First-principles data

Crystal; Space group; Case; Functional; Seebeck coefficient (1e+18 cm⁻³ doping, 900 K) [uV/K]; Seebeck coefficient (1e+19 cm⁻³ doping, 900 K) [uV/K]; Seebeck coefficient (1e+20 cm⁻³ doping, 900 K) [uV/K]; Seebeck coefficient (1e+21 cm⁻³ doping, 900 K) [uV/K]
Sr2BiAlS5; Cmc2_1, #36; n-type conduction; r2SCAN + SOC; -674; -476; -278; -84